{"compound": "Pd3Ag2S", "space_group": "P4132", "system": "S 2p core level, reference: 2H-TaS2, in space group 194", "method": "DFT-r2SCAN", "binding energy E_B (E_F = 0) [eV]": 163.18, "core-electron binding energy shift (ΔCEBE) [eV]": 2.37, "initial-state contribution to the core-level shift [eV]": 2.67, "screening correction to the initial-state core-level shift [eV]": -0.31}
{"compound": "AlTa3N4", "space_group": "Pm-3m", "system": "N 1s core level, reference: TiN, in space group 225", "method": "DFT-r2SCAN", "binding energy E_B (E_F = 0) [eV]": 398.47, "core-electron binding energy shift (ΔCEBE) [eV]": 1.30, "initial-state contribution to the core-level shift [eV]": 1.27, "screening correction to the initial-state core-level shift [eV]": 0.04}
{"compound": "Ti4GeSi7", "space_group": "P-1", "system": "Ge 3d5/2 core level", "method": "DFT-HSE06", "binding energy E_B (E_F = 0) [eV]": 29.26}
{"compound": "Y2B3C2", "space_group": "Cmmm", "system": "Y 3d5/2 core level", "method": "DFT-HSE06", "binding energy E_B (E_F = 0) [eV]": 154.43}
{"compound": "1T-PtSe2", "space_group": "P-3m1", "system": "Pt 4f7/2 core level", "method": "DFT-HSE06", "binding energy E_B (E_F = 0) [eV]": 72.07}
{"compound": "PtGe2", "space_group": "Pnnm", "system": "Ge 3d core level, reference: germanium, in space group 227", "method": "DFT-r2SCAN", "binding energy E_B (E_F = 0) [eV]": 28.84, "core-electron binding energy shift (ΔCEBE) [eV]": -0.52, "initial-state contribution to the core-level shift [eV]": -0.18, "screening correction to the initial-state core-level shift [eV]": -0.34}
{"compound": "Mg2Ni", "space_group": "I4/mcm", "system": "Mg 2p core level, reference: magnesium, in space group 194", "method": "DFT-r2SCAN", "binding energy E_B (E_F = 0) [eV]": 48.78, "core-electron binding energy shift (ΔCEBE) [eV]": -0.72, "initial-state contribution to the core-level shift [eV]": -0.93, "screening correction to the initial-state core-level shift [eV]": 0.21}
{"compound": "CrGe", "space_group": "P213", "system": "Cr 2p core level, reference: chromium, in space group 229", "method": "DFT-r2SCAN", "binding energy E_B (E_F = 0) [eV]": 573.43, "core-electron binding energy shift (ΔCEBE) [eV]": -0.83, "initial-state contribution to the core-level shift [eV]": -0.86, "screening correction to the initial-state core-level shift [eV]": 0.03}
{"compound": "SrCa2Sn9", "space_group": "P4/mmm", "system": "Ca 2p core level, reference: calcium, in space group 225", "method": "DFT-r2SCAN", "binding energy E_B (E_F = 0) [eV]": 345.60, "core-electron binding energy shift (ΔCEBE) [eV]": -0.60, "initial-state contribution to the core-level shift [eV]": -0.83, "screening correction to the initial-state core-level shift [eV]": 0.23}
{"compound": "Nb3Au2", "space_group": "I4/mmm", "system": "Au 4f7/2 core level", "method": "DFT-HSE06", "binding energy E_B (E_F = 0) [eV]": 83.54}
{"compound": "Ba5In4Bi5", "space_group": "P4nc", "system": "Bi 4f core level, reference: bismuth, in space group 166", "method": "DFT-r2SCAN", "binding energy E_B (E_F = 0) [eV]": 155.71, "core-electron binding energy shift (ΔCEBE) [eV]": -1.29, "initial-state contribution to the core-level shift [eV]": -1.05, "screening correction to the initial-state core-level shift [eV]": -0.25}
{"compound": "Hf5N4", "space_group": "R-3m", "system": "Hf 4f core level, reference: hafnium, in space group 194", "method": "DFT-r2SCAN", "binding energy E_B (E_F = 0) [eV]": 14.77, "core-electron binding energy shift (ΔCEBE) [eV]": 0.57, "initial-state contribution to the core-level shift [eV]": 0.43, "screening correction to the initial-state core-level shift [eV]": 0.14}